| Crystal | Theory | Remark | Formation energy [eV/atom] |
|---|---|---|---|
| glassy Si18Sb17Ge10Se39S15.9 | r2SCAN+D3 | a learned potential made the glass | -0.296 |
| glassy 79.1SiO2-13Al2O3-7.9TiO2 (mol%) | DFT (r2SCAN) | a learned potential made the glass | -2.952 |
| glassy 73.7SiO2-17Al2O3-9.4MgO (mol%) | DFT (r2SCAN) | a learned potential made the glass | -2.959 |
| glassy 78.8SiO2-21.2Al2O3 (mol%) | DFT (r2SCAN) | a learned potential made the glass | -2.960 |
| glassy Si19Ga14Ge7Se60 | r2SCAN+D3 | a learned potential made the glass | -0.396 |
| glassy 70.2SiO2-25.1SrO-4.7Al2O3 (mol%) | DFT (r2SCAN) | a learned potential made the glass | -3.041 |
| glassy 64.9SiO2-29.1Al2O3-6.1Sc2O3 (mol%) | DFT (r2SCAN) | a learned potential made the glass | -3.042 |